La3AsTe2 (No. 12) was studied in r²SCAN+rVV10, where its states at the Fermi level equals 0.48 per eV per atom.
Within DFT-r2SCAN, NiSi2 on an InAlAs2(110) substrate is found to have an interface energy of 1.02 J/m².
BaSnSb (No. 129) was studied in r²SCAN+rVV10, where its nearest neighbours (Sn–Sb) equals 2.74 Å and its nearest neighbours (Ba–Sb) equals 3.45 Å.
Within DFT-r2SCAN, La2YRh4Sn3 (No. 115) is found to have an interband ε2 (0.5 eV) of 52, an interband ε2 (0.75 eV) of 36, an interband ε2 (1 eV) of 30, an interband ε2 (1.25 eV) of 21, an interband ε2 (1.5 eV) of 16 and an interband ε2 (2 eV) of 17.
Within PET-MAD-S 1.6 (machine-learned potential), PbSi3Ge4 (No. 160) is found to have a volume of 23.8 Å³ per atom.
Within DFT-r2SCAN, ZrFeIrIn (No. 216) is found to have a mean Bader basin volume (Zr) of 13.2 Å³, a mean Bader basin volume (Fe) of 14.3 Å³, a mean Bader basin volume (Ir) of 23.4 Å³ and a mean Bader basin volume (In) of 16.6 Å³.
Within DFT-PBEsol, Lu4S2TeSeH4 (No. 12) is found to have a lowest optical phonon at the zone centre (negative if imaginary) of 82.17 cm⁻¹, a mean electronic relative permittivity of 9.641 and a long-wavelength refractive index (mean over directions) of 3.105.
Within PET-OMat-S (machine-learned potential), VMnFeMg (No. 131) is found to have a volume of 13.2 Å³ per atom.
Within r²SCAN shifted to the HSE06 gap, LaY2N3 (No. 12) is found to have a refractive index at 589 nm (at 38° from c) of 2.81, a refractive index at 589 nm (along b) of 2.81 and a refractive index at 589 nm (at 18° from a) of 2.84.
Cs4BaSr3Bi4 (No. 121) was studied in DFT-PBEsol, where its volume equals 49.5 Å³ per atom.
Sr4Ca3MnO8 (R-3m) was studied in r²SCAN+U, where its energy above hull equals 62 meV/atom and its density equals 4.51 g/cm³.
ScPuS3 (No. 62) was studied in DFT-r2SCAN, where its field gradient Vzz (Sc) equals 1.38 ×10²¹ V/m², its field gradient's asymmetry (Sc) equals 0.67, its quadrupole coupling size (Sc) equals 7.34 MHz and its highest NQR line (Sc) equals 1.50 MHz.
Within r²SCAN+U, SrV3(BO3)4 (No. 1) is found to have a magnetisation of 0.29 T.
Within DFT-PBEsol, K3MgZnBiO6 (C2) is found to have a lowest optical phonon at the zone centre (negative if imaginary) of 103.1 cm⁻¹.
AgGa3Al2 (No. 12) was studied in DFT-r2SCAN, where its resistivity times mean free path along worst axis equals 12.0 ×10⁻¹⁶ Ω m².
yttrium fluoride (No. 59) was studied in HLE17, where its mean electron effective mass equals 4.22 electron masses.
Electrons in CN (Pnnm) was studied in HSE06+SOC, where its Seebeck coefficient at 900 K (doping 1e+18 per cm³) equals -743 μV/K, its Seebeck coefficient at 900 K (doping 1e+19 per cm³) equals -545 μV/K, its Seebeck coefficient at 900 K (doping 1e+20 per cm³) equals -348 μV/K and its Seebeck coefficient at 900 K (doping 1e+21 per cm³) equals -158 μV/K.
In5P3S3 (Pmm2) was studied in DFT-r2SCAN, where its mean electron effective mass equals 0.15 electron masses.
Within DFT-r2SCAN, Ba13In2 (No. 2) is found to have a net magnetic moment of 0.00 μB per atom.
Within r²SCAN+rVV10, a film of hexagonal Si3N4(11-20) on BaGeO3(001) is found to have a work of separation of 2.00 J/m², a shortest distance across of 1.67 Å and an interface dipole of 2.51 eV.
SnGeCSi5 (No. 16) (under uniaxial strain of -1.5% in the [001] direction) was studied in DFT-HSE06, where its density of states within about 0.2 eV of the Fermi level equals 0.048 states/eV per atom.
Within HSE06+D3(BJ), TiSnS4 (P3m1) (-2% biaxial strain in the (0001) plane) is found to have a calculated smallest direct gap of 1.315 eV.
melt-quenched amorphous SiCNH (atomic ratio Si:C:N:H = 17:49:10:24, ρ = 1.893 g/cm³) was studied in r²SCAN+rVV10 (remark: a learned potential made the glass; this method failed its lab check; its conductivities tend to be low), where its Allen-Feldman thermal conductivity (600 K) equals 1.02 W/(m K).
Within DFT-HSE06, Mn9S8 (Fm-3m) is found to have a calculated band gap of 0.00 eV.
Ba7CuFe8As16O44 (No. 6) was studied in DFT-HSE06, where its density equals 4.57 g/cm³ and its energy above competing phases equals 12 meV/atom.
Within r²SCAN shifted to the HSE06 gap, NaPuAs2O7 (No. 1) is found to have a refractive index at long wavelengths of 1.83, an electronic permittivity of 3.34, a refractive index at 589 nm of 1.86, a birefringence at long wavelengths of 0.265, a birefringence at 589 nm of 0.293 and a Abbe number of 29.
Within r²SCAN+rVV10, Pb15CoTe24 (No. 1) is found to have a volume of 33.7 Å³ per atom.
The (110) facet of Sc3Te2Se2 (No. 12) (thickness t = 3.7 Å) was studied in DFT-HSE06, where its work function equals 4.15 eV.
Within HSE06+SOC, Cu2ZnSnTe3Se (Cm) is found to have a undoped Seebeck coefficient with scattering by density of states (300 K) of -355 μV/K, a undoped Seebeck coefficient with scattering by density of states (600 K) of -229 μV/K and a undoped Seebeck coefficient with scattering by density of states (900 K) of -171 μV/K.
Within r²SCAN+U, the (001) surface of SrFe3O(PO4)3 (P21/m) (ending in O over O and 2 O, from the bulk band edges) is found to have a surface electron affinity of 6.29 eV.
Within DFT-r2SCAN, DyGa (No. 63) is found to have an electrons per atom (filled shells, Dy 5d) of 1.9, a band centre from the Fermi level (filled shells, Dy 5d) of -1.61 eV, an electrons per atom (filled shells, Ga 4s) of 1.1, a band centre from the Fermi level (filled shells, Ga 4s) of -6.18 eV, an electrons per atom (filled shells, Ga 4p) of 2.4 and a band centre from the Fermi level (filled shells, Ga 4p) of -1.82 eV.
γ-MnO2 (C2/m) was studied in PBEsol+SOC (remark: not the ground state), where its net magnetic moment equals 1.00 μB per atom.